Computed values

At the DFT-r2SCAN level, Rb2ThF6 (space group P-62m) shows a unit-cell volume (Z = 1) of 156.1 Å³.
At the DFT-PBEsol level, CaPbC2O6 (space group R-3) shows a volume of the conventional unit cell (hexagonal axes, Z = 3) of 399.8 Å³.
According to DFT-PBEsol, V3CrPt12 (space group Im-3m) has a conventional cell volume of 462.3 Å³ and a number of atoms in the cell of 32.
According to DFT-r2SCAN, Sr3In2Si3O12 (space group Ia-3d) has a unit cell volume (160 atoms) of 2016 Å³.